When LaPd2Ge2 (I4/mmm, tetragonal) is calculated with r2SCAN meta-GGA, the unit-cell volume is 194.8 Å³ and the number of atoms in the cell is 10.

When TaNi (Pmma, orthorhombic) is calculated with DFT (PBEsol), the unit-cell volume (12 atoms) is 166.1 Å³.

We ran r2SCAN+D4 on 3R-tantalum diselenide (R3m, rhombohedral) and found that its unit-cell volume (hexagonal axes) is 204.0 Å³, its number of atoms in the cell is 9 and its volume per atom is 22.67 Å³.

We ran PET-OMAD-S (machine-learned potential) on Hf2ZrAlN (Cmc2_1, orthorhombic) and found that its unit-cell volume (20 atoms) is 332.1 Å³.

We ran rVV10 on Pt5Se6Te4 (P3m1, trigonal) and found that its unit-cell volume is 351.7 Å³ and its number of formula units Z is 1.

When LuIrFeB2 (I-4m2, tetragonal) is calculated with r2SCAN meta-GGA, the unit-cell volume is 125.6 Å³ and the number of formula units Z is 2.

When Pb2CaI6 (P3m1, trigonal) is calculated with DFT-LDA, the unit-cell volume is 348.0 Å³ and the number of atoms in the cell is 9.

We ran r2SCAN meta-GGA on NaLiAs2 (P2_1/c, monoclinic) and found that its unit-cell volume is 345.9 Å³ and its number of formula units Z is 4.

We ran DFT-LDA on NaCdAsO4 (I-4, tetragonal) and found that its unit-cell volume (Z = 2) is 215.6 Å³.

We ran rev-vdW-DF2 on Sn2SSe (Pmc21) and found that its unit-cell volume is 208.9 Å³ and its number of atoms in the cell is 8.

We ran DFT (PBE) on CuNbO3 (R3c, rhombohedral) and found that its unit-cell volume (hexagonal axes, 30 atoms) is 341.6 Å³ and its volume per atom is 11.39 Å³.

When Y9Fe4Ni2 (P-1) is calculated with r2SCAN meta-GGA, the unit-cell volume is 355.7 Å³ and the number of atoms in the cell is 15.

We ran r2SCAN+rVV10 on bismuth tellurobromide (Pnma, orthorhombic) and found that its unit-cell volume (Z = 4) is 402.5 Å³ and its volume per atom is 33.54 Å³.

We ran DFT (PBEsol) on MnU2O6 (Immm) and found that its unit-cell volume (18 atoms) is 213.3 Å³ and its volume per atom is 11.85 Å³.

When CaFeVSb2(PO4)6 (R3, rhombohedral) is calculated with r2SCAN+U, the unit-cell volume (hexagonal axes) is 1335 Å³, the number of atoms in the cell is 105 and the volume per atom is 12.71 Å³.

We ran WC on In2NP (R3m, rhombohedral) and found that its unit-cell volume (hexagonal axes) is 493.8 Å³ and its number of formula units Z is 6.

We ran r2SCAN+rVV10 on FrRaBi (Pnma, orthorhombic) and found that its unit-cell volume is 634.0 Å³, its number of formula units Z is 4 and its volume per atom is 52.83 Å³.

We ran r2SCAN+rVV10 on Na3Tl3SrI8 (R-3m, rhombohedral) and found that its unit-cell volume (hexagonal axes, 45 atoms) is 1786 Å³.

We ran PET-OMAD-S (machine-learned potential) on Sc5Rh4Sn (P4/mmm) and found that its unit-cell volume (10 atoms) is 173.7 Å³.

We ran DFT (PBE) on GaAlO3 (R-3, rhombohedral) and found that its unit-cell volume (hexagonal axes) is 565.0 Å³, its number of atoms in the cell is 60 and its volume per atom is 9.417 Å³.

We ran vdW-DF3-opt2 on CaY2Te8Se2 (P-4m2, tetragonal) and found that its unit-cell volume is 385.8 Å³, its number of formula units Z is 1 and its volume per atom is 29.68 Å³.

We ran SCAN on BaAu2Ga (R-3m, rhombohedral) and found that its unit-cell volume (hexagonal axes) is 300.9 Å³, its number of atoms in the cell is 12 and its volume per atom is 25.08 Å³.

We ran HSE06 hybrid DFT on CsRbK2CdAs2 (R3m, rhombohedral) and found that its unit-cell volume (hexagonal axes) is 903.5 Å³ and its number of atoms in the cell is 21.

When LaYBiO2 (P4/mmm) is calculated with MACE-MPA-0 (machine-learned potential), the unit-cell volume (Z = 2) is 220.0 Å³.